formula, symmetry, system, theory, result
C₁₄H₃₂B₂MnO₁₈, "P1̄, triclinic", -, r²SCAN+rVV10, effective mass of electrons 3.30 m₀
Au₄AgCu₃, "Pmma, orthorhombic", -, DFT (r2SCAN), 3d orbital population per Cu atom (occupied states) 9.8; centroid of the occupied Cu 3d PDOS (EF = 0) -2.42 eV; 4d orbital population per Ag atom (occupied states) 9.8; centroid of the occupied Ag 4d PDOS (EF = 0) -4.90 eV; 5d orbital population per Au atom (occupied states) 9.8; centroid of the occupied Au 5d PDOS (EF = 0) -4.68 eV
PbAs₂O₆, "P3̄1m, trigonal", at 300 K, DFT (r2SCAN), "a-axis phonon thermal conductivity κph 10 W/m·K; phonon thermal conductivity along b 10 W/m·K; κL,c 3.4 W/m·K"
Sr₃H₅F, "Cmcm, orthorhombic", -, r²SCAN shifted to the HSE06 gap, calculated absorption onset energy minus bandgap 1.15 eV; optical absorption edge at 10 μm⁻¹ (direct transitions only) 4.40 eV; α_dir(589 nm) 0.00 per μm; η_max of an ideal 0.5 μm thick solar cell (direct transitions only) 3.8 %
Ga₂Co₅Mn, "I4/mmm, tetragonal", -, DFT (r2SCAN), site-resolved magnetic moment (Mn) 3.26 μ_B; site-resolved magnetic moment (Ga) -0.06 μ_B
Os₃VB₈, "P6₃/mmc, hexagonal", -, DFT (r2SCAN), room-temperature resistivity 11.5 μΩ cm
Ir₅RhY₆, "Cmmm, orthorhombic", -, DFT (r2SCAN), zz component of the Rh electric-field-gradient tensor in its principal axis system -0.71 ×10²¹ V/m²; quadrupole asymmetry parameter for rhodium 0.93
KRb₃Br₄F₄, "Amm2, orthorhombic", -, DFT (PBEsol), cell volume per atom 25.6 Å3/atom